When Cu5Ga3 in Cmmm is calculated with DFT (r2SCAN), the permittivity at 633 nm (ε1) is -21 and the permittivity at 633 nm (ε2) is 18.
When BaNi2Ga9 in P6/mmm is calculated with DFT (r2SCAN), the permittivity at 633 nm (ε1) is -12 and the permittivity at 633 nm (ε2) is 33.
We ran r²SCAN+rVV10 on Ba4 Cl1 Pt2 in R-3m and found that its permittivity at 633 nm (ε1) is -0.89 and its permittivity at 633 nm (ε2) is 3.5.
When Cu1 Ni4 Zr1 in F-43m is calculated with DFT (r2SCAN), the permittivity at 633 nm (ε1) is -14 and the permittivity at 633 nm (ε2) is 24.